Simulation summary

| formula | symmetry | system | experiment | functional | remark | result |
|---|---|---|---|---|---|---|
| TaSiC2 | P-4m2 | - | - | PBEsol | - | Debye temperature from elastic constants 394.7 K |
| Bi<sub>2</sub>AgS<sub>3</sub>Cl | P2<sub>1</sub>/m, monoclinic | - | - | r2SCAN | - | total magnetic moment per atom 0.0 Bohr magnetons per atom |
| RhVP | Pnma, orthorhombic | - | - | PBE | - | maximum on-site magnetic moment 0.79 μB; saturation magnetization 0.00 T; absolute spin polarisation at the Fermi level 0.0 %; energy gain of the FM state over the most stable alternative spin configuration -4 meV per magnetic atom |
| CrAlS<sub>3</sub> | C2, monoclinic | - | - | PBE | - | density 3.27 g/cc; E<sub>hull</sub> (compound itself excluded from the hull) 127 meV atom⁻¹; atomisation energy per atom 4.12 eV per atom |
| α-Li<sub>2</sub>O | - | (001)-plane biaxial strain: -3% | - | PBEsol | - | theoretical minimum vertical band gap 5.760 eV |
| ordered GaSe<sub>0.5</sub>S<sub>0.5</sub> | P-6m2, hexagonal | - | - | HSE06 | - | theoretical width of the largest electronic gap close to E<sub>F</sub> 1.929 eV; theoretical E<sub>LUMO</sub> − E<sub>HOMO</sub> 1.929 eV |
| Be<sub>3</sub>Rb<sub>4</sub>P<sub>3</sub>Br | P-6m2, hexagonal | - | - | r2SCAN+rVV10 | - | volume per atom 31 Å³ per atom |
| Zn<sub>2</sub>Rh<sub>2</sub>Sr | I4/mmm, tetragonal | - | - | r2SCAN | - | density 7.45 g/cc; atomisation energy per atom 3.49 eV per atom; electronic DOS g(E<sub>F</sub>) 0.37 per eV per atom |
| ordered Hf<sub>0.5</sub>Zr<sub>0.5</sub>N | P-6m2, hexagonal | uniaxially strained by -1% along [0001] | - | PBEsol | - | electronic density of states near the Fermi level (within about 0.4 eV) 0.245 states/eV per atom; strain energy 1.849 meV atom⁻¹; uniaxial stress (tension positive) -5.213 GPa |
| ZnLi<sub>2</sub>Si<sub>4</sub> | I-4, tetragonal | start: r²SCAN | - | GW (G0W0@r2SCAN) | - | theoretical E<sub>gap</sub> 0.6 eV |
| Ba3Sc2Cr2As2O5 | I4/mmm | - | - | r2SCAN | - | volume per atom 18 Å³ per atom |
| GaBa<sub>2</sub>PO<sub>6</sub> | Pmm2, orthorhombic | - | - | PBE | doubtful | reciprocal of the direction-averaged inverse hole effective mass 2.752 m_e |
| PdLi<sub>2</sub>O<sub>2</sub> | Immm, orthorhombic | - | - | PBE0@PBE | - | theoretical minimum vertical band gap 4.470 eV |
| Ti<sub>2</sub>RbN<sub>3</sub> | P-3m1, trigonal | - | - | r2SCAN | without LO-TO splitting | highest-frequency Γ mode without LO–TO splitting 672 1/cm |
| MoTl<sub>2</sub>KF<sub>6</sub> | Fm-3m, cubic | - | density 6 g/cm³ (elpasolite, powder) | r2SCAN+U | - | density 5.89 g/cc |
| ZrSiS | R-3m | - | - | r2SCAN | - | formation energy per atom -1.1 eV per atom |
| Zr<sub>5</sub>C<sub>4</sub>N | R-3m, rhombohedral | - | - | r2SCAN | - | density 6.67 g/cc; E<sub>hull</sub> (compound itself excluded from the hull) 10 meV atom⁻¹; atomisation energy per atom 7.59 eV per atom; electronic DOS g(E<sub>F</sub>) 0.16 per eV per atom |
| CaB<sub>6</sub> | Pm-3m, cubic | - | Debye temperature 1085 K | PBEsol | - | aggregate compressional wave velocity V<sub>P</sub> 10.35 km s⁻¹; isotropic aggregate V<sub>S</sub> 5.835 km s⁻¹; Debye temperature from elastic constants 895.2 K |
| CsCeYbF6 | F-43m | - | - | r2SCAN+U | - | volume per atom 22 Å³ per atom |
| tetragonal Pt<sub>2</sub>Si | - | - | a = 3.933, c = 5.91 Å (α, ZrH2 type, at 34 at.% Si), density 16.268 g/cm³ (X-ray) | PBEsol | - | lattice parameter a 3.930 Å; unit-cell edge length c 5.943 Å; density 15.13 g/cc; average distance from each atom to its closest neighbor 2.464 Å |
| GaBiTeO<sub>6</sub> | P312, trigonal | - | - | HSE06 | - | volume per atom 13 Å³ per atom |
| NbSbS<sub>2</sub> | R-3m, rhombohedral | - | - | LDA | - | volume per atom 20 Å³ per atom |
| TaO<sub>2</sub>F | P4/mmm, tetragonal | - | TaO2F (Pm-3m): optical gap 4.1 eV (powder, diffuse reflectance) | HSE06 | - | theoretical E<sub>gap</sub> 3.1 eV |
| Cr | Im-3m, cubic | at p = 2 GPa | Cr (bcc, Im-3m) at ambient pressure: density 7.2 g/cm³ (293 K); Cr (α, cI2, Im-3m) at ambient pressure: a = 2.885 Å (298 K) | PBEsol | - | lattice parameter a 2.806 Å; density 7.819 g/cc; average distance from each atom to its closest neighbor 2.430 Å; minimum first-shell coordination distance d<sub>min</sub> of Cr 2.430 Å; maximum distance from Cr to its first-shell neighbors 2.430 Å; dilatation ΔV/V -0.694 % |